Simulation summary

tetragonal Mg14NiVO16 in #123; r²SCAN+U; net spin moment: 0.0 μ_B/atom
Cs3HSe2O8 phase III; r2SCAN; net spin moment: 0.0 μ_B/atom
orthorhombic BaRu2Si in #63; r²SCAN+rVV10; net spin moment: 0.0 μ_B/atom
tetragonal Li2HgInF8 in #119; r2SCAN; net spin moment: 0.0 μ_B/atom
rhombohedral SnVO2 in #166; r2SCAN (remark: the magnetic order is undecided); net spin moment: 0.0 μ_B/atom
orthorhombic Ru3Co in #44; PBEsol; net spin moment: 0.1 μ_B/atom
triclinic Cu2RuS3 in #1; r²SCAN+rVV10; net spin moment: 0.0 μ_B/atom
orthorhombic ditungsten pentoxide in #65; r2SCAN; net spin moment: 0.0 μ_B/atom
trigonal NaGaSn7 in #156; r²SCAN+rVV10; net spin moment: 0.0 μ_B/atom
rhombohedral trimanganese dinitride in #167; r2SCAN; net spin moment: 0.0 μ_B/atom
tetragonal Fe2NiIr5 in #139; r2SCAN; net spin moment: 0.0 μ_B/atom
tetragonal TiAu2 in #139; r2SCAN; net spin moment: 0.0 μ_B/atom